1. OsLiCsH₆ (space group Cm): DFT-HSE06 calculated minimum direct band gap 3.00 eV, calculated band gap with SOC 2.16 eV, calculated minimum direct band gap with spin-orbit coupling 2.88 eV
2. MgAgAs-type SnAuSc, Snᵢ, in the growth that favours it most: r2SCAN with HSE06 band edges (remark: further charges may be stable) E_form at the VBM (q = +2) 3.24 eV, E_form at the VBM (q = +1) 3.37 eV
3. ScAuAl (space group P-62c), +1.6% biaxial strain in the (10-10) plane: SG4 (remark: doubtful: the k-mesh, or the interpolation on it, may be too coarse) elastic strain energy 4.982 meV atom⁻¹
4. Mn4CoAuN2 (space group P-6m2): DFT-r2SCAN magnetic moment per atom 0.00 μ_B/atom
5. cubic BN, V_B–S_N complex: DFT-HSE06 (remark: S_N–v_B(0) has rearranged away from the named sites) binding energy of the complex for (S_N–V_B)[0] from S_N[+] + V_B[−] (energy released on pairing) 3.91 eV
6. MgHg3Te4 (space group I-42m): r2SCAN+rVV10 energy above the convex hull 13 meV atom⁻¹, crystal binding energy relative to isolated atoms 2.12 eV/atom, mass per unit volume 6.86 g cm⁻³, formation energy E_f calculated with spin–orbit coupling (SOC) -0.376 eV/atom
7. Hf5Si3N (space group P63/mcm): DFT-r2SCAN calculated band gap with SOC 0.00 eV
8. Lu15ScO24 (space group C2): DFT-r2SCAN hole effective mass mh* at 13° from the (100) normal 3.3 mₑ, effective hole mass along a direction tilted 13° from the c axis 4.1 mₑ, hole effective mass along the b axis 4.2 mₑ
9. Zr₂YLaO₇ (space group Imma), electrons: r2SCAN + spin-orbit coupling S at carrier concentration 1e+18 cm⁻³ and T = 300 K -472 μV/K, S at carrier concentration 1e+19 cm⁻³ and T = 300 K -278 μV/K, S at carrier concentration 1e+20 cm⁻³ and T = 300 K -110 μV/K, S at carrier concentration 1e+21 cm⁻³ and T = 300 K -28 μV/K
10. InNaRb₂P₂ (space group Ibam): r2SCAN+rVV10 n(Rb 4p) per atom summed over filled states 6.0, normalized first moment of the occupied Rb 4p projected density of states about the VBM -11.88 eV, n(In 5s) per atom summed over filled states 1.0, normalized first moment of the occupied In 5s projected density of states about the VBM -5.54 eV, n(In 5p) per atom summed over filled states 1.8, n(P 3p) per atom summed over filled states 4.4
11. C₄H₂ClF₆N₃O (space group P-1): r2SCAN+rVV10 calculated minimum direct band gap 3.47 eV
12. TaTi/HfSiO₄ gate stack: DFT-r2SCAN (remark: a learned potential made the glass; this method failed a lab check: effective work function on HfO₂) effective workfunction Φ_eff 3.985 eV